First-principles data

Q: What does r2SCAN meta-GGA give for Rb3OsO4(OH)2 [P21/m]?
A: The spin-orbit-corrected cohesive energy E_coh is 4.11 eV/atom.

Task: estimate the r2SCAN with HSE06 band edges result for substitutional nickel on the gallium site in orthorhombic gallium aluminum nitride Ga₂AlN₃ [Imm2] (at the allowed chemical potentials that minimize its formation energy).
Answer: formation energy with the Fermi level at midgap 3.26 eV

Task: estimate the r2SCAN+rVV10 result for LiMgAlF6 [P321].
Answer: average volume per atom 9.8 Å³ per atom

Task: estimate the r2SCAN meta-GGA result for trigonal Y-Sc-Pd-Ga compound YScPd₂Ga₂ [P3̄m1].
Answer: reflectivity at 450 nm 43 %, reflectivity at 550 nm 47 %, reflectivity at 633 nm 53 % and reflectivity at 650 nm 55 %

Q: What does HSE06 hybrid DFT give for Si₀.₆₇Sr₀.₂₄Al₀.₀₉O₁.₇₂ glass (remark: a learned potential made the glass)?
A: The calculated band gap including tail states is 5.586 eV.

Q: What does HSE06 hybrid DFT give for triclinic Ca₃Bi₃As₂PSeS₂ [P1]?
A: The ΔE_f is -0.97 eV/atom.

Q: What does r2SCAN+U give for triclinic CoMn₂V₃(PO₄)₆ [P1]?
A: The E_above_hull is 24 meV atom⁻¹ and the ρ is 3.39 g/cm^3.

Task: estimate the HSE06 hybrid DFT result for K vacancy in K2Pb(OH)6 [R-3] (remark: further charges may be stable).
Answer: acceptor ionization energy (-/0) 0.73 eV and charge-state transition level (-/0) under the CBM 3.06 eV